First-principles data

TiPt2Se6 (C2/m, no. 12) by rev-vdW-DF2 → cell volume V (Z = 2) 387.0 Å³
BaAgAu2Ga2 (P-3m1, no. 164) by r2SCAN meta-GGA → volume of the unit cell (6 atoms) 135.5 Å³
La5V3O7S6 (Pmmn, no. 59) by r2SCAN meta-GGA → unit-cell volume (42 atoms) 701.8 Å³
NaGeCl3 (R3c, no. 161) by vdW-DF → cell volume (hexagonal axes) 883.8 Å³, number of atoms in the cell 30
In3P2As (P3m1, no. 156) by DFT (PBEsol) → cell volume V 157.9 Å³, number of atoms in the cell 6
LuSc7Te (P-6, no. 174) by r2SCAN meta-GGA → unit cell volume 223.8 Å³, number of formula units Z 1
Pb4AsSbBr2 (P2/m, no. 10) by r2SCAN meta-GGA → conventional cell volume (Z = 1) 259.9 Å³
Rb2CoSi2O6 (C2221) by PBE+U → unit-cell volume 699.6 Å³, number of formula units Z 4, volume per atom 15.90 Å³
Sn3Si3N8 (R-3m) by HSE06 hybrid DFT → volume of the conventional unit cell (hexagonal axes) 440.9 Å³, number of formula units Z 3
AlGaP2 (P3m1, no. 156) by r2SCAN+D3(BJ)-ATM → cell volume V 80.87 Å³, number of formula units Z 1, volume per atom 20.22 Å³
SrNi2As2 (I4/mmm) by r2SCAN meta-GGA → unit cell volume 182.5 Å³, number of formula units Z 2
RbBeAs (C2/m) by r2SCAN+rVV10 → conventional cell volume 311.9 Å³, number of formula units Z 4